Task: estimate the DFT (r2SCAN) result for KHgTlCl6 (space group P312, No. 149).
Answer: unit cell volume 275.8 Å³ and number of atoms in the cell 9

Task: estimate the DFT-PBE result for Zn2SSe (space group P3m1, No. 156).
Answer: unit cell volume 87.37 Å³ and number of formula units Z 1

Task: estimate the MACE-MPA-0 (machine-learned potential) result for CSi3 (space group Pmmn, No. 59) (remark: doubtful: it relaxed to a cell whose proportions differ from the given one's by over 8%).
Answer: unit cell volume 116.0 Å³ and number of formula units Z 2

Q: What does DFT (r2SCAN) give for ZrAuAl (space group F-43m)?
A: The unit cell volume is 249.1 Å³, the number of atoms in the cell is 12 and the volume per atom is 20.76 Å³.

Task: estimate the HSE06+D3 result for Al2Te2BrI (space group P1).
Answer: unit cell volume 225.5 Å³, number of atoms in the cell 6 and volume per atom 37.59 Å³

Q: What does DFT (r2SCAN) give for Ti2VCN2 (space group P3m1, No. 156)?
A: The unit cell volume is 56.04 Å³ and the number of formula units Z is 1.

Task: estimate the MACE-MPA-0 (machine-learned potential) result for ScInSe2 (space group R-3m).
Answer: unit cell volume (hexagonal axes) 310.6 Å³, number of formula units Z 3 and volume per atom 25.89 Å³

Q: What does SCAN+rVV10 give for HfPtSe2Te2 (space group Cm, No. 8)?
A: The unit cell volume (Z = 2) is 309.7 Å³.